* TiNbSn2 (space group R-3m): r2SCAN density 7.79 g/cm³, energy above competing phases 14 meV/atom, cohesive energy 4.66 eV/atom, states at Fermi level 0.55 per eV per atom
* rutile titanium dioxide, Ir_Ti: DD-RSH-CAM (remark: further charges may be stable) zero phonon line (hole capture at charge -1) 2.08 eV, relaxation energy (hole capture at charge -1) 0.69 eV, mean phonon energy (hole capture at charge -1) 88 meV, lower bound on the Huang Rhys factor (hole capture at charge -1) 7.8, classical barrier to nonradiative capture (hole capture at charge -1) 0.69 eV, emission peak if radiative (hole capture at charge -1) 1.38 eV